Computed values

When GaTeCl (P2_1/m, no. 11) is calculated with LDA, the conventional cell volume (Z = 2) is 161.5 Å³ and the volume per atom is 26.91 Å³. When TaNi2 (Cmmm, no. 65) is calculated with HSE12, the unit cell volume (Z = 4) is 153.2 Å³ and the volume per atom is 12.77 Å³. When TaS2 (Pa-3, no. 205) is calculated with r2SCAN+D3(BJ), the unit-cell volume (12 atoms) is 219.9 Å³ and the volume per atom is 18.33 Å³. When ordered In0.25Al0.75Sb (P-43m, no. 215) is calculated with LDA, the volume of the unit cell is 236.1 Å³, the number of atoms in the cell is 8 and the volume per atom is 29.51 Å³.